First-principles data

RuZnSn (I4/mmm) by hybrid DFT (HSE06) -> theoretical band gap 0.00 eV
(100)-oriented Pd4Au3Al surface (I4/mmm), 4.1 Å film by WC (remark: doubtful) -> density of states within about 0.2 eV of the Fermi level 0.282 states/eV per atom
NaMoTl2F6 (Fm-3m), +1% biaxial strain in the (111) plane by DD-r²SCANH -> net magnetic moment 0.30 μB per atom
Ba3Pt2Sn7 (Cmmm) by DFT (r2SCAN) -> electrons per atom (filled shells, Sn 5p) 2.9, band centre from the Fermi level (filled shells, Sn 5p) -2.44 eV
Tl2HgTcCl8 (P-1) by r²SCAN+rVV10 -> net magnetic moment 0.00 μB per atom
Ag2SnTe2S (Cmc2_1) by r²SCAN + spin-orbit coupling -> r2SCAN gap with the coupling 0.15 eV
Ta2Nb3Ru5 (P2/m), neutral tantalum on the ruthenium site (next to 4 Nb, 6 Ru and 4 Ta), 30-atom cell by r²SCAN+SOC -> density of states within about 0.4 eV of the Fermi level 0.692 states/eV per atom
K2AuF (R-3m) by vdW-DF2 -> volume 28.3 Å³ per atom
SrYScTe4 (P2/m) by r²SCAN + spin-orbit coupling (remark: The undoped crystal's own electrons and holes change the coefficient by 10 μV/K or more up to 10¹⁸ per cm³ at 600 K and up to 10¹⁹ at 900 K, and the second set's often at heavier doping and lower temperature too. Those values hang on the gap, and on giving electrons and holes the same relaxation time. r2SCAN usually makes a gap too narrow. HSE06 gives these bands a gap of 0.73 eV) -> undoped Seebeck coefficient with scattering by density of states (300 K) 478 μV/K, undoped Seebeck coefficient with scattering by density of states (600 K) 248 μV/K, undoped Seebeck coefficient with scattering by density of states (900 K) 163 μV/K
Fe3Al4 (C2/m) by DFT (r2SCAN) (remark: metallic, and in good metals electrons carry most of the heat) -> bulk over shear modulus 1.47, longitudinal sound speed 7.20 km/s, transverse sound speed 4.30 km/s, mean sound speed 4.76 km/s, Debye temperature 596 K, minimum lattice thermal conductivity 1.6 W/(m K)
Zr2Rh12P7 (P-3) by DFT (r2SCAN) -> mean Bader charge (Zr) 1.84 e, mean Bader charge (Rh) -0.22 e, mean Bader charge (P) -0.15 e
B2 CoGa (Pm-3m) by HISS -> density of states within about 0.2 eV of the Fermi level 0.249 states/eV per atom, mean Fermi velocity 3.617 10⁵ m/s